First-principles data

We ran HSE06 on Ca3SnH2 [Cmcm] and found that its computed energy gap is 0.55 eV.